{"compound": "cubic Mo2CaO4", "space_group": "Fd-3m", "method": "PBEsol+DMFT at 600 K", "share of the density of states projected onto magnetic ions at the poorer gap edge in dynamical mean-field theory (0 if there is no gap or a wide band sets it) [%]": 83}
{"compound": "monoclinic NiMgGe2O6", "space_group": "C2/c", "system": "u: 7.0, double counting: following, bands: r2scan, kelvin: 600", "method": "r2SCAN+DMFT at 600 K with U = 7 eV", "share of the density of states projected onto magnetic ions at the poorer gap edge in dynamical mean-field theory (0 if there is no gap or a wide band sets it) [%]": 0.00}
{"compound": "monoclinic Mo2O5", "space_group": "C2/c", "system": "double counting: following, kelvin: 600", "method": "r2SCAN+DMFT at 600 K", "share of the density of states projected onto magnetic ions at the poorer gap edge in dynamical mean-field theory (0 if there is no gap or a wide band sets it) [%]": 30}
{"compound": "hexagonal MoN", "space_group": "P6_3/mmc", "method": "PBEsol+DMFT at 600 K", "share of the density of states projected onto magnetic ions at the poorer gap edge in dynamical mean-field theory (0 if there is no gap or a wide band sets it) [%]": 0.00}
{"compound": "orthorhombic InCu3O6", "space_group": "Cmmm", "method": "r2SCAN+DMFT at 600 K", "share of the density of states projected onto magnetic ions at the poorer gap edge in dynamical mean-field theory (0 if there is no gap or a wide band sets it) [%]": 0.00}
{"compound": "cubic GaMn3", "space_group": "Fm-3m", "system": "double counting: fixed, bands: pbesol, kelvin: 600", "method": "PBEsol+DMFT at 600 K with a fixed double counting", "share of the density of states projected onto magnetic ions at the poorer gap edge in dynamical mean-field theory (0 if there is no gap or a wide band sets it) [%]": 0.00, "DMFT average long-lived local moment per Mn atom [μB]": 3.31}
{"compound": "cubic TcBaO3", "space_group": "Pm-3m", "system": "u: 3.0, double counting: following, bands: r2scan, kelvin: 600", "method": "r2SCAN+DMFT at 600 K with U = 3 eV", "share of the density of states projected onto magnetic ions at the poorer gap edge in dynamical mean-field theory (0 if there is no gap or a wide band sets it) [%]": 74}
{"compound": "ScCo2In", "space_group": "Fm-3m", "system": "double counting: fixed, bands: pbesol, kelvin: 600", "method": "PBEsol+DMFT at 600 K with a fixed double counting", "share of the density of states projected onto magnetic ions at the poorer gap edge in dynamical mean-field theory (0 if there is no gap or a wide band sets it) [%]": 0.00}